crystal  symmetry  method  remark  net magnetic moment [μB/formula unit]
trigonal Al2FeMn4O  P-3m1  r²SCAN  another spin order may be lower  17.96
tetragonal AlCu2BSe4  I-4  r²SCAN  -  0.00
MgV2Cl6  C2/m  HSE06+D3(BJ)  not the ground state  6.00
tetragonal Ga2ZnIr2Co2Fe  P4mm  PBEsol  another spin order may be lower  4.67
orthorhombic Pb2Mg5  Ibam  r²SCAN  -  0.00
tetragonal ZnFeMn2  P4/mmm  optB88-vdW  -  5.87
trigonal RuNiF6  P312  HSE06  another spin order may be lower  4.0
trigonal AgYSe2  P-3m1  HSEsol  -  0.00
hexagonal Sc2As  P-62m  r²SCAN  -  1.04
TlGa31O48  P1  r2SCANh  -  0.00
monoclinic FeK2O3  P21/c  r2SCAN+U  -  0.00
orthorhombic Fe2Zr3Si3  Cmcm  r²SCAN  the magnetic order is undecided  0.00
tetragonal CuRb3C4  I4/mmm  HSE06  -  0.00
CsRbCl2  R-3m  r2SCAN+rVV10  -  0.00
cubic CrO  Pm-3m  r2SCAN+U  the magnetic order is undecided  0.00
orthorhombic SnHgS  Cmme  r2SCAN+rVV10  -  0.00
orthorhombic MnB4O5N2  Imm2  r²SCAN  -  0.00
tetragonal VZr2H6  P4/nmm  r²SCAN  -  0.00
rhombohedral GaCu3Ti2  R-3m  r2SCAN+D3(BJ)-ATM  another spin order may be lower  2.97
RaPd3  P-62m  r²SCAN  -  0.00
Lu2CrSbO7  Imma  r2SCAN+U  the magnetic order is undecided  3.00
tetragonal CrCsH3  I4/mcm  r2SCAN+rVV10  -  0.00
monoclinic TiHf2O6  C2/c  r2SCAN+U  -  0.00
monoclinic V4NaO10  P21/m  r2SCAN+U  -  1.00
monoclinic AlNi3Li2O6  C2  r2SCAN+U  -  0.00
Mg7In8MoF40  P-1  r2SCAN0  the magnetic order is undecided  3.25
tetragonal RuLaSi  P4/nmm  r2SCAN+rVV10  -  0.00
cubic AgPd6V  Fm-3m  r²SCAN  -  1.66
tetragonal In2TeSe2  I41md  r2SCAN+rVV10  -  0.00
Ti2O3  Immm  r²SCAN  -  0.00
monoclinic Cu3Si2Bi3  Pm  r2SCAN+rVV10  -  0.00
CaIn2S4  Fd-3m  r²SCAN  -  0.00